DFT results

According to DFT-PBEsol, intermetallic Ti₂RhPtPb₂ (P6̄m2, No. 187) has a unit cell volume (6 atoms) of 106.4 Å³ and a volume per atom of 17.74 Å³.
According to DFT (LDA), intermetallic SrLa (Pm3̄m, No. 221) has a cell volume V of 79.32 Å³ and a number of formula units Z of 1.
According to hybrid DFT (HSE06), ordered CsAsTe₀.₅S₀.₅Se₂ (P1, No. 1) (remark: doubtful: it relaxed to a cell whose proportions differ from the given one's by over 8%) has a unit-cell volume of 373.1 Å³ and a number of atoms in the cell of 10.
According to PBE0, matlockite-type barium fluorochloride (P4/nmm, No. 129) has a unit-cell volume (Z = 2) of 141.4 Å³.
At the PBE+D3(BJ) level, ordered SnTe₀.₂₅S₀.₇₅Se (P3m1, No. 156) shows a cell volume V (12 atoms) of 300.9 Å³.
At the PET-OMat-S (machine-learned potential) level, SnGe₃SSe₃ (R3m, No. 160) shows a cell volume (hexagonal axes) of 581.4 Å³ and a number of formula units Z of 3.
At the DFT (r2SCAN) level, Ti₂NH₂ (P3̄m1, No. 164) shows a unit cell volume (5 atoms) of 40.05 Å³.
According to r²SCAN+rVV10, Zn₂Pt₂W₃MoS₁₆ (Cmm2, No. 35) has a cell volume V of 1225 Å³, a number of formula units Z of 2 and a volume per atom of 25.52 Å³.